Computed values

| Formula | Symmetry | System | Functional | Remark | Result |
|---|---|---|---|---|---|
| Sn2Pb3SeTe4(010) slab | Imm2 | 12.6 Å thick layer | HSE06 | - | surface ionization potential 4.48 eV |
| GaScCu2O4 | P-3m1 | nitrogen on the oxygen site, 2d position, fractional coordinates 1/3, 2/3, 0.42 | r2SCAN with HSE06 band edges | further charges may be stable | trap level Et − Ev (0/−1) 0.59 eV; trap depth Ec − Et (0/−1) 1.93 eV |
| tetragonal Ba4Sb2O(001) with a hexagonal BaAg5(11-21) overlayer | - | - | r2SCAN+rVV10 with HSE06 band edges | this method failed a lab check: a barrier's change between two metals on one substrate | electron barrier height -0.176 eV; hole barrier height 1.13 eV |
| MgCd2HgSTe3 | Pm | on the lattice of MgZn2HgSTe3 | HSE06 | - | theoretical band gap 0.97 eV |
| Al2ZnO4 spinel | Fd-3m | [110] axis strained uniaxially by -1.5% | HSE06 | - | theoretical band gap 5.97 eV |
| NiCoY2 | P21/m | - | r2SCAN | - | abs(CQ) for Ni 5.43 MHz; highest nuclear quadrupole resonance frequency of nickel 3.01 MHz |
| CdCaSr4O6 | C2/m | - | PBEsol | - | average electronic part of the relative permittivity 4.211; long-wavelength refractive index n∞ averaged over polarisation directions 2.052 |
| TiN(001)–V2C(111) interface | - | - | r2SCAN+rVV10 | - | work of separation 2.93 J/m2; work of adhesion (limited to the metal's work of cohesion) 2.93 J/m2; contact angle θ 50 °; equilibrium interface separation deq 1.65 angstrom |